Calculated properties

Task: estimate the r²SCAN+SOC result for InAl4As4Sb in R3m.
Answer: hole effective mass (harmonic mean over directions) 0.244 m_e

Q: What does HSE06 hybrid DFT give for holes trapped by the film itself in TeO2 glass (remark: this method missed its lab check; a learned potential made the glass; often inside a band)?
A: The σ of the vertical level E − E_V over sites, q = +1 → +2 is 0.12 eV.

Task: estimate the HSE06 hybrid DFT result for HgO3Ti in R-3.
Answer: theoretical lowest direct bandgap 3.03 eV, calculated density 8.01 g/cm3 and decomposition energy (negative if stable) 68 meV atom⁻¹

Q: What does r²SCAN with HSE06 band edges give for YIn on InGaP2(001) (remark: this method failed its lab check)?
A: The φ_Bn is 0.48 eV and the φ_Bp is 1.26 eV.

Task: estimate the r2SCAN meta-GGA result for Al substituting for Si (next to 2 Ge and 8 W) in W10GeSi5 in C2 (1 in 10).
Answer: density of states within about 0.4 eV of the Fermi energy 0.507 states/eV per atom

Q: What does rVV10 give for AsCoO4 in C2/m (-1.2% (100) biaxial strain)?
A: The theoretical E_g^dir is 1.278 eV.

Task: estimate the r²SCAN with HSE06 band edges result for the oxygen self-interstitial (O(i)) in BaO4Y2 in Pnma (remark: further charges may be stable).
Answer: number of unpaired electrons (q = 0) 0.00, number of unpaired electrons (q = -1) 1 and number of unpaired electrons (q = -2) 0.00

Task: estimate the r²SCAN+rVV10 result for the (10-110) surface of Ca4MgTe5 in R-3m (Ca4MgTe5-terminated, with Ca4MgTe5 beneath).
Answer: outward relaxation of surface Ca atoms relative to the slab center -0.08 Å and outward relaxation of surface Mg atoms relative to the slab center -0.30 Å

Task: estimate the r2SCAN meta-GGA result for HfMoRhTi in F-43m.
Answer: mean atomic volume 16.2 Å³/atom

Task: estimate the r²SCAN+U result for antifluorite CoLi6O4 (for T = 300 K).
Answer: phonon thermal conductivity along the a axis 5.5 W/(m·K), b-axis lattice thermal conductivity 5.5 W/(m·K) and κ_lat (c axis) 6.3 W/(m·K)

Task: estimate the BEEF-vdW result for the (11-20) surface of AuBa2N in R3m (6.0 Å slab) (remark: doubtful: it includes the strain energy of another functional's geometry).
Answer: specific surface energy 0.51 J m-2

Q: What does r2SCAN meta-GGA give for HfO6PtSr2 in C2/m?
A: The E_form is -2.76 eV atom⁻¹.

Task: estimate the r2SCAN meta-GGA result for As2CaRh2 in I4/mmm.
Answer: maximum ρλ over the transport axes 23.9 ×10⁻¹⁶ Ω m²

Task: estimate the r²SCAN+rVV10 result for CuKRb4Sb2 in R-3m.
Answer: ab-plane effective electron mass 0.23 m_e and electron effective mass along [001] 0.21 m_e

Task: estimate the r2SCAN meta-GGA result for CaCoIr in Imma.
Answer: maximum sphere-projected spin moment 1.77 μB, average spin splitting in the highest 1 eV of occupied states 0.220 eV, average spin splitting in the lowest 1 eV of unoccupied states 0.22 eV, maximum current spin polarization 80 % and ΔE (lowest non-altermagnetic order minus lowest altermagnetic order) 9.3 meV per magnetic atom

Q: What does r²SCAN+U give for NpO10P2Zn2 in C2/m?
A: The VBM offset between the two spin channels is 0.02 eV and the energy separation between the spin-up and spin-down conduction band minima is 0.33 eV.

Q: What does r2SCAN meta-GGA give for Ir2PtRh9 in P4/mmm?
A: The Rh 4d projected DOS at the Fermi level (states/eV per Rh atom) is 1.17, the Ir 5d projected DOS at the Fermi level (states/eV per Ir atom) is 1.09 and the Pt 5d projected DOS at the Fermi level (states/eV per Pt atom) is 0.79.

Task: estimate the HSE06 hybrid DFT result for RaMg2TeS2 in Immm.
Answer: theoretical E_g^dir 2.244 eV

Q: What does r2SCAN meta-GGA give for E-phase Al18Cr2Mg3 (remark: metallic, and in good metals electrons carry most of the heat)?
A: The ratio of bulk to shear moduli (K/G) is 1.49, the compressional wave velocity is 7.53 km/s, the transverse acoustic velocity is 4.48 km/s, the Debye-averaged speed of sound is 4.96 km/s, the Debye characteristic temperature is 583 K and the minimum phonon thermal conductivity is 1.4 W/(m·K).

Q: What does r²SCAN+rVV10 give for Am2CsCuSe4 in Cmcm?
A: The Fermi-level DOS including spin-orbit effects is 0.86 per eV per atom.

Q: What does r²SCAN+rVV10 give for MnS4V in P2/m?
A: The E_form is -0.90 eV atom⁻¹.

Q: What does r2SCAN meta-GGA give for O6Sr2TaTm in P21/c (for T = 600 K)?
A: The phonon thermal conductivity in the a direction inside one 100 nm grain is 1.8 W/(m·K), the intragrain lattice thermal conductivity along b for a grain size of 100 nm is 1.7 W/(m·K) and the c-axis lattice thermal conductivity of a single 100 nm grain is 1.8 W/(m·K).

Task: estimate the r2SCAN meta-GGA result for MgO6V2 in C2/c.
Answer: Fröhlich polaron coupling constant for holes 3.60, h⁺ polaron binding energy 315 meV and effective LO phonon energy ħω_LO 81 meV

Task: estimate the DFT (PBEsol) result for KNp2Te6 in Immm.
Answer: E_form -0.54 eV atom⁻¹

Task: estimate the r²SCAN+rVV10 result for F-43m ZnSe (110) on P63/mmc K3As (0001).
Answer: work of separation 0.47 J m-2, shortest interfacial contact distance 2.33 Å and interface dipole potential step ΔV 1.61 eV

Task: estimate the r²SCAN+rVV10 result for I-42d AgInS2 (110)/F-43m ZnSe (110) (remark: not checked against measurements).
Answer: valence-band offset (AgInS2 minus ZnSe) 0.04 eV and conduction-band offset (AgInS2 minus ZnSe) -0.94 eV

Task: estimate the PBEsol+SOC result for MnNa2Se4Si in P-4.
Answer: maximum spin magnetic moment on a single atom 4.193 μB and largest orbital moment magnitude on any atom 0.014 μB

Q: What does r²SCAN with HSE06 band edges give for rhenium replacing tungsten (ReW) in O4WZn2 in C2/c?
A: The number of unpaired electrons (q = +1) is 0.00, the number of unpaired electrons (q = 0) is 1 and the number of unpaired electrons (q = -1) is 2.

Q: What does DFT (PBEsol) give for Co3Mn2NiRu2 in P-4m2?
A: The E_form is 0.05 eV atom⁻¹.

Q: What does r²SCAN+rVV10 give for AsTe2 in P21/c?
A: The E_form is 0.02 eV atom⁻¹.

Q: What does r2SCAN meta-GGA give for Al2O9Sr3Ta in P-3m1?
A: The maximum sphere-projected spin moment is 0.23 μB.

Task: estimate the r2SCAN meta-GGA result for CdGeO3 ilmenite in R-3.
Answer: calculated density 6.83 g/cm3, decomposition energy (negative if stable) 12 meV atom⁻¹ and cohesion energy 4.33 eV atom⁻¹
Experimentally, CdGeO3 (diopside type, C2/c) has a density of 5.7 g/cm³ (direct density measurement).